Calculated properties

| compound | space group | system | theory | remark | result |
|---|---|---|---|---|---|
| P42/mnm TiO2(100) on C2/m In2Ge2O7(110) | - | - | r²SCAN+rVV10 | - | work of separation 0.934 J/m²; shortest distance across 1.92 Å; interface dipole 0.224 eV |
| monoclinic Au4CuBa7 | Cm, No. 8 | - | DFT-r2SCAN | - | mean Bader basin volume (Ba) 35.5 Å³; mean Bader basin volume (Cu) 42.6 Å³; mean Bader basin volume (Au) 48.5 Å³ |
| monoclinic PuPbTl2Cl8 | P2/m, No. 10 | - | r²SCAN+rVV10 | - | energy above hull 81 meV/atom; cohesive energy 3.45 eV/atom; density 5.11 g/cm³; formation energy with spin-orbit coupling -1.559 eV/atom |
| tetragonal Al4Au3Ca2Si | P-4m2, No. 115 | - | DFT-r2SCAN | - | energy of formation -0.59 eV/atom |
| monoclinic CuC4ONH7Cl | C2/m, No. 12 | (100) surface plane, outermost layer O (out of CuC2ONH2), subsurface H (out of 3 H), C, CH2, 2 H (out of 3 H), CuC2NH2 (out of CuC2ONH2) and 2 Cl | r²SCAN+rVV10 | - | tensile surface stress averaged over directions 0.1 N/m |
| tetragonal MnSrAsF | P4/nmm, No. 129 | (102) surface plane, outermost layer MnF, subsurface As, from the bulk band edges | DFT-HSE06 | - | surface electron affinity 2.10 eV |
| Mn5FeCo4 | P4/mmm | - | DFT-PBEsol | - | lattice constant a 2.803 Å; lattice constant c 14.01 Å; density 8.544 g/cm³; mean distance to the nearest neighbour 2.424 Å |
| Sr2Ir3ZnSi4 | P-4m2 | - | DFT-r2SCAN | - | mean Bader basin volume (Sr) 16.4 Å³; mean Bader basin volume (Ir) 25.3 Å³; mean Bader basin volume (Zn) 14.2 Å³; mean Bader basin volume (Si) 13.9 Å³ |
| monoclinic MoCr3Se8 | Pm, No. 6 | - | r²SCAN+rVV10 | - | rms displacement along one axis at 0 K (Cr) 0.041 Å; rms displacement along one axis at 0 K (Mo) 0.034 Å; rms displacement along one axis at 0 K (Se) 0.040 Å |
| tetragonal FeBiO4 | I41md, No. 109 | - | r²SCAN+U | - | vibrational free energy (50 K) 63 meV/atom; vibrational free energy (100 K) 61 meV/atom; vibrational free energy (200 K) 52 meV/atom; vibrational free energy (298 K) 35 meV/atom; vibrational free energy (600 K) -54 meV/atom; vibrational free energy (1000 K) -228 meV/atom |
| glassy Si16Ge8S49.4Se26.6 | - | - | DFT-HSE06 | a learned potential made the glass | calculated gap without tail states 3.142 eV |
| ThCr2Si2-type Pd2BaAs2 | - | - | r²SCAN+D4 | - | energy of formation -0.83 eV/atom |
| tetragonal Pt3PdSr2As4 | P-4m2, No. 115 | - | DFT-r2SCAN | - | states at the Fermi level 0.59 per eV per atom |
| trigonal ordered CuGa0.5Al0.5O2 | P-3m1, No. 164 | Si atom occupying an Al lattice site (SiAl) | DFT-HSE06 | - | transition level above valence band (+1/0) 2.80 eV; transition level below conduction band (+1/0) 0.09 eV |
| BiScS3 | P21/m | Fe on Sc's site, in the growth that favours it most | r²SCAN+rVV10 with HSE06 band edges | - | formation energy with Fermi level at valence band top (charge +2) 0.60 eV; formation energy with Fermi level at valence band top (charge +1) 0.56 eV; formation energy with Fermi level at valence band top (charge 0) 0.68 eV; formation energy with Fermi level at valence band top (charge -1) 1.59 eV |
| tetragonal AgLaOS | P4/nmm, No. 129 | - | DFT-r2SCAN | - | mean electron mass 0.41 m_e |